DFT results

Sc2SBr2 (space group R-3m); rev-vdW-DF2; formation energy -1.9 eV/atom
Cr2SiO4 (space group Fddd); revPBE; formation energy -1.8 eV/atom
CuSnAsSb (space group R3m); SevenNet-l3i5 (machine-learned potential); formation energy 0.1 eV/atom
HfPt2Ag (space group P4/mmm); r2SCAN; formation energy -0.8 eV/atom
BaAgMgF7 (space group P2_1/c); r2SCAN; formation energy -2.9 eV/atom
Ta4V2Ge3C3 (space group C2/c); r2SCAN; formation energy -0.5 eV/atom
YMn4Si2 (space group Cmmm); r2SCAN; formation energy -0.4 eV/atom
GePH (space group Cmc2_1); r2SCAN+rVV10; formation energy 0.1 eV/atom
Ca3SSe2 (space group P-3m1); optPBE-vdW; formation energy -2.2 eV/atom
C26H48N2O4 (space group P-1); r2SCAN+rVV10; formation energy -0.3 eV/atom
Ba4BiP3O10 (space group P1); r2SCAN; formation energy -2.5 eV/atom
CaY2InS (space group P4/mmm); r2SCAN; formation energy -1.1 eV/atom